DFT results

YFeZn5 (P4/mmm) was studied in PBEsol (remark: not the ground state), where its unit cell volume equals 118.5 Å³, its number of formula units Z equals 1 and its volume per atom equals 16.92 Å³.